DFT results

Compound, Space group, System, Method, Remark, Result
MnRhIr2, P4/mmm, -, r2SCAN, -, first-neighbor distance r(Mn–Ir) 2.69 angstrom; first-neighbor distance r(Rh–Ir) 2.69 angstrom
thallium gallium selenide, I4/mcm, -, HSE06 + SOC, -, 600 K conductivity-to-relaxation-time ratio (undoped) 0.0040 ×10¹⁸ per Ω m s; 900 K conductivity-to-relaxation-time ratio (undoped) 0.073 ×10¹⁸ per Ω m s
Pr2(HPO3)3·H2O, P21/c, "Mg_Pr, Wyckoff 4e, x = 0.32, y = 0.08, z = 0.27", r²SCAN with HSE06 band edges, further charges may be stable, unpaired electron count excluding 4f shells at charge 0 1; unpaired electron count excluding 4f shells at charge -1 0.00
LiRhS2, P-3m1, -, r2SCAN, -, ω_max 404 cm⁻¹; highest Γ-point LO phonon wavenumber 397 cm⁻¹; mean vibrational frequency 247 cm⁻¹; θD (from mean phonon frequency) 475 K; max. phononic bandgap width 0 cm⁻¹; zero-point energy (ZPE) 46.0 meV/atom